At the DFT-r2SCAN level, BiGaSc₂ [Cmcm] shows a cell volume of 377.6 Å³ and a number of formula units Z of 4. At the AM05 level, O₆Pb₂SnTi [Amm2] (remark: doubtful) shows a cell volume (Z = 2) of 263.0 Å³. At the r²SCAN+rVV10 level, Mg₂MoSe₃ [P1] shows a cell volume of 766.1 Å³ and a number of formula units Z of 6. According to r²SCAN+U, F₂FeLiO₄S [P1̄] has a cell volume of 227.9 Å³ and a number of formula units Z of 2. According to r²SCAN+rVV10, C8H13F2N3O3S [P21] has a cell volume (60 atoms) of 516.6 Å³. According to DFT-PBEsol, Al₂GaP₃ [R3] has a cell volume (hexagonal axes) of 732.8 Å³, a number of atoms in the cell of 36 and a volume per atom of 20.35 Å³. At the DFT-r2SCAN level, LaYRe2CSi2 [Cm] shows a cell volume of 254.1 Å³ and a number of formula units Z of 2. According to DFT-PBEsol, AgCoI₄ [C2] has a cell volume (Z = 2) of 411.2 Å³ and a volume per atom of 34.27 Å³. According to r²SCAN+D3(BJ)-ATM+SOC, Cu₂InRh [P4/mmm] has a cell volume (4 atoms) of 56.25 Å³ and a volume per atom of 14.06 Å³. According to SevenNet-l3i5 (machine-learned potential), TlHgInBr5Cl [P1] has a cell volume of 330.9 Å³, a number of formula units Z of 1 and a volume per atom of 36.77 Å³. At the DFT (LDA) level, B₃P₂Sb [Imm2] shows a cell volume of 157.3 Å³ and a number of formula units Z of 2. According to DFT-r2SCAN, As₂BaIrMn [I4̄m2] has a cell volume of 216.0 Å³ and a number of formula units Z of 2.